DFT results

When GdAgOSe (P4bm) is calculated with r²SCAN, the mean Bader charge on silver atoms is 0.25 e, the mean Bader charge on gadolinium atoms is 2.08 e, the mean Bader charge on oxygen atoms is -1.36 e and the mean Bader charge on selenium atoms is -0.97 e.